crystal	symmetry	theory	result
NiSi2Zr	Immm, No. 71	r2SCAN	energy above the ground-state hull 43 meV atom⁻¹; cohesive energy Ec 5.66 eV atom⁻¹; density of states at the Fermi level 0.28 per eV per atom; Sommerfeld parameter γ from the bare DOS at EF 2.68 mJ/(mol K²); ρ 5.83 g/cm³
Sc4SeTe4	C2/m, No. 12	r2SCAN+rVV10	energy above the ground-state hull 33 meV atom⁻¹; cohesive energy Ec 4.81 eV atom⁻¹; density of states at the Fermi level 0.44 per eV per atom; Sommerfeld parameter γ from the bare DOS at EF 9.36 mJ/(mol K²); ρ 5.46 g/cm³; ΔHf (incl. SOC) -1.513 eV atom⁻¹
AgPd3Te6	R3, No. 146	r2SCAN+rVV10	energy above the ground-state hull 105 meV atom⁻¹; cohesive energy Ec 3.36 eV atom⁻¹; density of states at the Fermi level 0.49 per eV per atom; Sommerfeld parameter γ from the bare DOS at EF 11.5 mJ/(mol K²); ρ 7.89 g/cm³; ΔHf (incl. SOC) -0.208 eV atom⁻¹
CuHf3Pd2	P4/mmm, No. 123	r2SCAN	energy above the ground-state hull 95 meV atom⁻¹; cohesive energy Ec 5.63 eV atom⁻¹; density of states at the Fermi level 0.89 per eV per atom; Sommerfeld parameter γ from the bare DOS at EF 12.60 mJ/(mol K²); ρ 12.77 g/cm³; ΔHf (incl. SOC) -0.437 eV atom⁻¹
Hf4C3S	R-3m	r2SCAN	energy above the ground-state hull 50 meV atom⁻¹; cohesive energy Ec 7.65 eV atom⁻¹; density of states at the Fermi level 0.25 per eV per atom; Sommerfeld parameter γ from the bare DOS at EF 4.64 mJ/(mol K²); ρ 11.77 g/cm³; ΔHf (incl. SOC) -1.241 eV atom⁻¹
Li2MnSe4V	P2/m, No. 10	r2SCAN	energy above the ground-state hull 12 meV atom⁻¹; cohesive energy Ec 3.73 eV atom⁻¹; density of states at the Fermi level 0.33 per eV per atom; Sommerfeld parameter γ from the bare DOS at EF 6.24 mJ/(mol K²); ρ 4.80 g/cm³
Ag2Au3Sn2	P-1, No. 2	r2SCAN	energy above the ground-state hull 104 meV atom⁻¹; cohesive energy Ec 3.22 eV atom⁻¹; density of states at the Fermi level 0.29 per eV per atom; Sommerfeld parameter γ from the bare DOS at EF 4.83 mJ/(mol K²); ρ 12.34 g/cm³; ΔHf (incl. SOC) 0.004 eV atom⁻¹
strontium nickelate (SrNiO3)	Pm-3m, No. 221	r2SCAN+U	energy above the ground-state hull 147 meV atom⁻¹; density of states at the Fermi level 0.48 per eV per atom; Sommerfeld parameter γ from the bare DOS at EF 5.70 mJ/(mol K²); ρ 5.73 g/cm³
IrMgRuSn	F-43m, No. 216	r2SCAN	energy above the ground-state hull 0.0 meV atom⁻¹; cohesive energy Ec 4.92 eV atom⁻¹; density of states at the Fermi level 0.28 per eV per atom; Sommerfeld parameter γ from the bare DOS at EF 2.64 mJ/(mol K²); ρ 11.66 g/cm³; ΔHf (incl. SOC) -0.304 eV atom⁻¹
S2SnTi	P6_3/mmc, No. 194	r2SCAN	energy above the ground-state hull 59 meV atom⁻¹; cohesive energy Ec 4.55 eV atom⁻¹; density of states at the Fermi level 0.31 per eV per atom; Sommerfeld parameter γ from the bare DOS at EF 2.92 mJ/(mol K²); ρ 4.55 g/cm³; ΔHf (incl. SOC) -1.085 eV atom⁻¹
NbBS	P-3m1	r2SCAN+rVV10	energy above the ground-state hull 18 meV atom⁻¹; cohesive energy Ec 6.44 eV atom⁻¹; density of states at the Fermi level 0.20 per eV per atom; Sommerfeld parameter γ from the bare DOS at EF 1.41 mJ/(mol K²); ρ 5.33 g/cm³
HfZr3	Pmmn, No. 59	r2SCAN	energy above the ground-state hull 33 meV atom⁻¹; cohesive energy Ec 5.85 eV atom⁻¹; density of states at the Fermi level 0.74 per eV per atom; Sommerfeld parameter γ from the bare DOS at EF 6.92 mJ/(mol K²); ρ 8.09 g/cm³; ΔHf (incl. SOC) 0.009 eV atom⁻¹
GaNi3Sc2	P6_3/mmc, No. 194	r2SCAN	energy above the ground-state hull 0.0 meV atom⁻¹; cohesive energy Ec 4.74 eV atom⁻¹; density of states at the Fermi level 0.63 per eV per atom; Sommerfeld parameter γ from the bare DOS at EF 8.94 mJ/(mol K²); ρ 6.57 g/cm³
TaCu2	P6/mmm	r2SCAN	energy above the ground-state hull 30 meV atom⁻¹; cohesive energy Ec 5.22 eV atom⁻¹; density of states at the Fermi level 0.30 per eV per atom; Sommerfeld parameter γ from the bare DOS at EF 2.10 mJ/(mol K²); ρ 12.65 g/cm³; ΔHf (incl. SOC) 0.033 eV atom⁻¹
Pd7S4	P2_12_12, No. 18	r2SCAN	energy above the ground-state hull 27 meV atom⁻¹; cohesive energy Ec 4.02 eV atom⁻¹; density of states at the Fermi level 0.42 per eV per atom; Sommerfeld parameter γ from the bare DOS at EF 10.9 mJ/(mol K²); ρ 8.17 g/cm³
CoNiP2Sr	I-4m2, No. 119	r2SCAN	energy above the ground-state hull 6 meV atom⁻¹; cohesive energy Ec 4.44 eV atom⁻¹; density of states at the Fermi level 0.46 per eV per atom; Sommerfeld parameter γ from the bare DOS at EF 5.40 mJ/(mol K²); ρ 5.33 g/cm³
Ca2Au5Zn12	R-3m	r2SCAN	energy above the ground-state hull 85 meV atom⁻¹; cohesive energy Ec 2.33 eV atom⁻¹; density of states at the Fermi level 0.29 per eV per atom; Sommerfeld parameter γ from the bare DOS at EF 13.1 mJ/(mol K²); ρ 9.47 g/cm³; ΔHf (incl. SOC) -0.290 eV atom⁻¹
Ca3Rh4Ge4	I-43m	r2SCAN	energy above the ground-state hull 19 meV atom⁻¹; cohesive energy Ec 4.79 eV atom⁻¹; density of states at the Fermi level 0.38 per eV per atom; Sommerfeld parameter γ from the bare DOS at EF 10.0 mJ/(mol K²); ρ 6.32 g/cm³
MoPt7	I4/mmm, No. 139	r2SCAN	energy above the ground-state hull 49 meV atom⁻¹; cohesive energy Ec 5.83 eV atom⁻¹; density of states at the Fermi level 1.17 per eV per atom; Sommerfeld parameter γ from the bare DOS at EF 22.08 mJ/(mol K²); ρ 19.85 g/cm³; ΔHf (incl. SOC) -0.151 eV atom⁻¹
Lu4N5Pu	I4/mmm, No. 139	r2SCAN	energy above the ground-state hull 19 meV atom⁻¹; cohesive energy Ec 6.40 eV atom⁻¹; density of states at the Fermi level 0.05 per eV per atom; Sommerfeld parameter γ from the bare DOS at EF 1.2 mJ/(mol K²); ρ 12.3 g/cm³; ΔHf (incl. SOC) -1.954 eV atom⁻¹
HfAu4	I4/m	r2SCAN	energy above the ground-state hull 11 meV atom⁻¹; cohesive energy Ec 4.43 eV atom⁻¹; density of states at the Fermi level 0.23 per eV per atom; Sommerfeld parameter γ from the bare DOS at EF 2.70 mJ/(mol K²); ρ 18.01 g/cm³; ΔHf (incl. SOC) -0.445 eV atom⁻¹
CoRuScZr	F-43m, No. 216	r2SCAN	energy above the ground-state hull 11 meV atom⁻¹; cohesive energy Ec 5.71 eV atom⁻¹; density of states at the Fermi level 0.32 per eV per atom; Sommerfeld parameter γ from the bare DOS at EF 3.00 mJ/(mol K²); ρ 7.48 g/cm³
RhNb3Te6	P6322	r2SCAN	energy above the ground-state hull 53 meV atom⁻¹; cohesive energy Ec 4.33 eV atom⁻¹; density of states at the Fermi level 0.68 per eV per atom; Sommerfeld parameter γ from the bare DOS at EF 16.1 mJ/(mol K²); ρ 7.81 g/cm³; ΔHf (incl. SOC) -0.486 eV atom⁻¹
Rh6In3Sn2B2	P-62m	r2SCAN	energy above the ground-state hull 11 meV atom⁻¹; cohesive energy Ec 4.99 eV atom⁻¹; density of states at the Fermi level 0.28 per eV per atom; Sommerfeld parameter γ from the bare DOS at EF 8.6 mJ/(mol K²); ρ 9.66 g/cm³; ΔHf (incl. SOC) -0.473 eV atom⁻¹
Li2PaS4Ti	P2/m, No. 10	r2SCAN	energy above the ground-state hull 14 meV atom⁻¹; cohesive energy Ec 4.94 eV atom⁻¹; density of states at the Fermi level 0.04 per eV per atom; Sommerfeld parameter γ from the bare DOS at EF 0.72 mJ/(mol K²); ρ 4.67 g/cm³; ΔHf (incl. SOC) -1.692 eV atom⁻¹
Al3Au2Ba	Cmcm, No. 63	r2SCAN	energy above the ground-state hull 86 meV atom⁻¹; cohesive energy Ec 3.80 eV atom⁻¹; density of states at the Fermi level 0.21 per eV per atom; Sommerfeld parameter γ from the bare DOS at EF 3.00 mJ/(mol K²); ρ 7.89 g/cm³; ΔHf (incl. SOC) -0.547 eV atom⁻¹
CsFeIrO6	P312, No. 149	r2SCAN+U	energy above the ground-state hull 141 meV atom⁻¹; density of states at the Fermi level 0.24 per eV per atom; Sommerfeld parameter γ from the bare DOS at EF 4.95 mJ/(mol K²); ρ 5.10 g/cm³; ΔHf (incl. SOC) -1.082 eV atom⁻¹
Ga4Ir5Y2	Fmmm, No. 69	r2SCAN	energy above the ground-state hull 75 meV atom⁻¹; cohesive energy Ec 5.71 eV atom⁻¹; density of states at the Fermi level 0.50 per eV per atom; Sommerfeld parameter γ from the bare DOS at EF 13.0 mJ/(mol K²); ρ 11.9 g/cm³; ΔHf (incl. SOC) -0.682 eV atom⁻¹
ZrTiGa6	P4/mmm	r2SCAN	energy above the ground-state hull 62 meV atom⁻¹; cohesive energy Ec 3.82 eV atom⁻¹; density of states at the Fermi level 0.47 per eV per atom; Sommerfeld parameter γ from the bare DOS at EF 8.88 mJ/(mol K²); ρ 7.10 g/cm³
Ag14AuSn	Amm2, No. 38	r2SCAN	energy above the ground-state hull 13 meV atom⁻¹; cohesive energy Ec 2.93 eV atom⁻¹; density of states at the Fermi level 0.31 per eV per atom; Sommerfeld parameter γ from the bare DOS at EF 11.7 mJ/(mol K²); ρ 10.73 g/cm³; ΔHf (incl. SOC) -0.003 eV atom⁻¹
LaYZr2	P4mm, No. 99	r2SCAN	energy above the ground-state hull 147 meV atom⁻¹; cohesive energy Ec 4.71 eV atom⁻¹; density of states at the Fermi level 1.04 per eV per atom; Sommerfeld parameter γ from the bare DOS at EF 9.84 mJ/(mol K²); ρ 5.78 g/cm³
C3Mo4Ni3Sc2	C2/c, No. 15	r2SCAN	energy above the ground-state hull 70 meV atom⁻¹; cohesive energy Ec 5.88 eV atom⁻¹; density of states at the Fermi level 0.68 per eV per atom; Sommerfeld parameter γ from the bare DOS at EF 19.2 mJ/(mol K²); ρ 7.35 g/cm³